Simulation summary

formula; space group; method; result
Ba₄Zr₄Al₁₄Te; P4/mmm, #123; DFT (r2SCAN); cell volume V (23 atoms) 569.9 Å³
K₂HfH₆; P-62m, #189; DFT (PBEsol); "unit-cell volume 110.2 Å³; number of formula units Z 1"
OsI₂F₂; Cmmm, #65; r²SCAN+rVV10; "unit cell volume 233.4 Å³; number of formula units Z 2; volume per atom 23.34 Å³"
Al4BAs3Sb2; Cm; DFT (r2SCAN); "unit-cell volume 463.2 Å³; number of formula units Z 2; volume per atom 23.16 Å³"
SmNi₂Si₂; I4/mmm, #139; DFT (r2SCAN); "unit-cell volume 152.4 Å³; number of atoms in the cell 10; volume per atom 15.24 Å³"
NaW₂O₆; P4/mmm, #123; DFT (r2SCAN); "volume of the conventional unit cell 112.6 Å³; number of atoms in the cell 9"
Si; Ia-3; PET-OMat-S (machine-learned potential); cell volume V (16 atoms) 294.7 Å³
CsScSe₂; C2/c, #15; DFT (r2SCAN); "volume of the conventional unit cell 629.1 Å³; number of atoms in the cell 16"